Compound & Symmetry & Functional & Energy above the hull (EAH) [meV per atom] & Cohesion energy [eV per atom] & Total DOS at the Fermi energy [per eV per atom] & Bare electronic specific heat coefficient γ [mJ/(mol K²)] & Volumetric mass density [g/cc] & Heat of formation with spin-orbit effects included [eV per atom] \\
\hline
LaPt3As & I4mm & r2SCAN & 70 & 5.73 & 0.47 & 5.55 & 13.78 & -0.934 \\
Y6Ir2Ge & #71 & r2SCAN & 95 & 5.46 & 0.52 & 10.98 & 7.15 & -0.692 \\